DFT results

When Ge(111) (Fd-3m) with a Tl2O(0001) (R-3m) overlayer is calculated with r²SCAN+rVV10, the work per unit area to separate the interface into two free surfaces is 0.777 J/m², the shortest distance across the interface is 2.75 Å and the dipole potential step across the interface is -0.838 eV. When Sr4Mg4SnGe3 (Pm) is calculated with DFT (PBEsol), the formation energy is -0.6 eV/atom.